We ran r²SCAN+U on 6H-Ba3Cr2MoO9 and found that its mean on site force constant (Ba) is 111 N/m, its mean on site force constant (Cr) is 341 N/m, its mean on site force constant (Mo) is 554 N/m and its mean on site force constant (O) is 188 N/m.

When interstitial H in zinc-blende GeSi (F-43m) is calculated with the study of a defect (r²SCAN, against HSE06's band edges), the defect's formation energy in mid-gap, under the growth that favours it is 2.11 eV.

When Cs3Fe2S4 (Pnma) is calculated with r²SCAN+rVV10, the mean Bader basin volume (Cs) is 36.1 Å³, the mean Bader basin volume (Fe) is 12.1 Å³ and the mean Bader basin volume (S) is 33.0 Å³.

When Rb2La2US6 (C2/m) is calculated with r²SCAN+rVV10, the electron density of states mass is 14 m_e, the effective density of conduction states at 300 K is 1.3e+21 per cm³, the distance to the next conduction band of its spin is 0.20 eV, the hole density of states mass is 21 m_e, the effective density of valence states at 300 K is 2.4e+21 per cm³ and the distance to the next valence band of its spin is 0.01 eV.

We ran r2SCAN on Ca4MgO5 (I4) and found that its electronic permittivity by r2SCAN is 3.48.

We ran HSE06+SOC on negative charge carriers (e⁻) in ordered In0.5Ga0.25Al0.25Te (C2) and found that its highest power factor over relaxation time (300 K) is 40 ×10¹⁰ W/(m K² s), its highest power factor over relaxation time (600 K) is 80 ×10¹⁰ W/(m K² s) and its highest power factor over relaxation time (900 K) is 100 ×10¹⁰ W/(m K² s).

We ran HSE06+SOC on positive charge carriers (holes) in ordered Mg0.5Zn0.5Te (Pmn21) and found that its highest power factor over relaxation time (300 K) is 6.6 ×10¹⁰ W/(m K² s), its highest power factor over relaxation time (600 K) is 19 ×10¹⁰ W/(m K² s) and its highest power factor over relaxation time (900 K) is 32 ×10¹⁰ W/(m K² s).

When ScRuRhSb (F-43m) is calculated with r2SCAN, the shear modulus is 60.5 GPa, the Young's modulus is 163 GPa, the Poisson ratio is 0.35, the density is 9.41 g/cm³, the hydrostatic bulk modulus is 180 GPa and the universal anisotropy index is 1.0.

We ran r2SCAN on Ba2PdIn3 (Cm) and found that its mean Bader basin volume (Ba) is 29.9 Å³, its mean Bader basin volume (Pd) is 29.3 Å³ and its mean Bader basin volume (In) is 32.3 Å³.

We ran r2SCAN on Sc6NiPd5 (Immm) and found that its unscreened plasma energy of free electrons is 6.15 eV, its least unscreened plasma energy over polarisations is 5.94 eV, its lowest plasmon is 10.97 eV, its plasmonic quality −ε1/ε2 at 633 nm is 0.54, its sunlight absorbed by an opaque piece is 38 % and its daylight through a 10 nm film is 52 %.

When Y2Ni16Al (R3m) is calculated with r2SCAN, the states at the Fermi level is 1.00 per eV per atom.

We ran r2SCAN on PdAl2 (I4/mmm) and found that its states at the Fermi level per eV per atom of its element (Pd 4d) is 0.13 and its states at the Fermi level per eV per atom of its element (Al 3p) is 0.14.

When ordered In0.5Ga0.5Te0.5S2.5 (P1) is calculated with WC (remark: doubtful: it includes the strain energy of another functional's geometry), the formation energy is -0.31 eV per atom.

When LaAu8Al2 (P-1) is calculated with r2SCAN, the electrons per atom (filled shells, La 5d) is 2.3, the band centre from the Fermi level (filled shells, La 5d) is -3.35 eV, the electrons per atom (filled shells, La 4f) is 0.2, the band centre from the Fermi level (filled shells, La 4f) is -2.69 eV, the electrons per atom (filled shells, Au 5d) is 9.7 and the band centre from the Fermi level (filled shells, Au 5d) is -4.97 eV.

When ScGeTaO6 (P42nm) is calculated with r2SCAN, the mean on site force constant (Sc) is 253 N/m, the mean on site force constant (Ge) is 372 N/m, the mean on site force constant (Ta) is 491 N/m and the mean on site force constant (O) is 240 N/m.

We ran AMSET without the carriers' screening of phonons (r²SCAN's bands fitted to HSE06's, with spin-orbit coupling) on ordered Li3HfZr2.5Ti0.5Ni4In3Pb (Cm) (temperature: 300, bands: hse06, carriers: electrons, doping: 19) and found that its mobility of electrons at 300 K by AMSET is 126 cm²/(V s), its mobility of electrons at 300 K by AMSET along the second-best axis is 132 cm²/(V s), its share of polar phonons in the pure crystal's scattering of electrons at 300 K is 96 %, its rate at which polar phonons scatter electrons in the pure crystal at 300 K is 18.4 per ps, its mobility with 10¹⁹ electrons per cm³ at 300 K by AMSET is 87 cm²/(V s) and its conductivity with 10¹⁹ electrons per cm³ at 300 K by AMSET is 140 S/cm.